Simulation summary

| Formula | Space group | System | Method | Remark | Result | observed |
|---|---|---|---|---|---|---|
| Cu2ZrTe3 | P21/m | - | r2SCAN+rVV10 | - | interband ε2 (3 eV) 13; interband ε2 (5 eV) 8.7 | - |
| Y2Co3Si | R-3m | - | DFT (r2SCAN) | - | magnetisation 0.34 T; spin polarisation at Fermi level 19 % | - |
| HfGe3Si2N8 | C2/m | arsenic at the nitrogen position (next to 1 Ge, 1 Hf and 2 Si), 1 in 16 | DFT (r2SCAN) | doubtful | substitution energy 3.89 eV | - |
| Pd3BiSb | C2/m | - | DFT (r2SCAN) | - | energy of formation -0.30 eV per atom | - |
| C18H8N4O2 | C2/m | - | PBE0 | - | theoretical band gap 3.55 eV | - |
| FrTlSb | C2/m | - | r2SCAN+rVV10 shifted to the HSE06 gap | - | refractive index at 589 nm (at 14° from c) 2.99; refractive index at 589 nm (along b) 3.30; refractive index at 589 nm (at 43° from a) 3.38 | - |
| BaCuScSe3 | Cmcm | at 300 K | DFT (r2SCAN) | - | cubic forces at classical thermal displacements percent of harmonic 22; four phonon percent of heat carrying phonons scattering 10; tunnelling percent of conductivity 7 | - |
| C9H5AsS2 | P21/c | - | hybrid DFT (HSE06) | - | theoretical band gap 2.26 eV | - |
| RbLiPaSe3 | Cmcm | - | r2SCAN+rVV10 | - | sizes of spin moments (with spin-orbit coupling, Pa) 0.90 μB | - |
| Mg2InPN4 | Pmn21 | n-type carriers | HSE06 + SOC | - | Seebeck coefficient at 900 K (doping 1e+18 per cm³) -488 μV/K; Seebeck coefficient at 900 K (doping 1e+19 per cm³) -293 μV/K; Seebeck coefficient at 900 K (doping 1e+20 per cm³) -122 μV/K | - |
| ScRuZn2 | I4/mmm | - | revTPSS | doubtful: it includes the strain energy of another functional's geometry | energy of formation -0.39 eV per atom | - |
| NdZn5 | P6/mmm | - | DFT (r2SCAN) | - | rms displacement along one axis at 298 K (Nd) 0.091 Å; rms displacement along one axis at 298 K (Zn) 0.099 Å | - |
| Ag2FeF8 | P-3m1 | - | hybrid DFT (HSE06) | - | sizes of the largest moments within atomic spheres (Fe) 3.59 μB; sizes of the largest moments within atomic spheres (Ag) 0.59 μB | - |
| EuHg | Pm-3m | - | DFT (r2SCAN) | - | density of states within about 0.4 eV of the Fermi level 2.297 states/eV per atom; spin polarisation near the Fermi level 72.35 %; shear modulus (Hill average) 20.91 GPa; Young's modulus (Hill average) 53.52 GPa; largest spin moment on one atom 6.948 μB; Poisson's ratio (Hill average) 0.279 | - |
| La3TiO6 | Cmc21 | - | r2SCAN+U with independent particles and r2SCAN+U's gap, where absorption reaches 1 per μm | - | photon energy at which absorption reaches 1 per μm 1.10 eV | - |
| RhSnSbO6 | P42nm | positive charge carriers (holes) | HSE06 + SOC | The holes are so heavy that they may hop rather than move in bands, which the calculation assumes | Seebeck coefficient at 600 K (doping 1e+18 per cm³) 837 μV/K; Seebeck coefficient at 600 K (doping 1e+19 per cm³) 638 μV/K; Seebeck coefficient at 600 K (doping 1e+20 per cm³) 440 μV/K; Seebeck coefficient at 600 K (doping 1e+21 per cm³) 240 μV/K | - |
| Mo6O3Br8 | Pm-3m | - | DFT (r2SCAN) | - | net moment 0.12 μB per atom | - |
| Sr2GeO3 | P21/c | - | DFT (r2SCAN) | - | density 4.85 g/cm³; energy above competing phases 75 meV/atom; cohesive energy 5.18 eV/atom | - |
| Sn2IF3 | C2221 | - | DFT (r2SCAN) | - | shear modulus 8.9 GPa; Young's modulus 21.7 GPa; Poisson ratio 0.23; density 4.98 g/cm³; hydrostatic bulk modulus 12.5 GPa; universal anisotropy index 0.65 | - |
| V4C3 | C2/m | - | r2SCAN+SOC | - | volume 9.9 Å³ per atom | - |
| PdS2/WSSe vdW heterojunction | - | - | r2SCAN+rVV10 with HSE06 band edges | this method failed a lab check: barrier for holes | hole barrier from the lower sheet into the upper 0.958 eV | - |
| WSb2O6 | Pc | - | DFT (r2SCAN) | - | density 6.77 g/cm³; energy above competing phases -22 meV/atom; cohesive energy 5.18 eV/atom | WSb2O6 (tungstibite, P21212): density = 6.9 g/cm³ (single crystal) |
| CuRh2Te4 | Fd-3m | - | DFT (r2SCAN) | metallic, and in good metals electrons carry most of the heat | bulk over shear modulus 3.22; longitudinal sound speed 3.87 km/s; transverse sound speed 1.81 km/s; mean sound speed 2.04 km/s; Debye temperature 211 K; minimum lattice thermal conductivity 0.50 W/(m K) | - |
| ZrWCoSi2 | I-4m2 | +3% biaxial strain in the (110) plane, other dimensions held | SevenNet-l3i5 (machine-learned potential) | - | lowest optical phonon at the zone centre (negative if imaginary) -57.14 cm⁻¹ | - |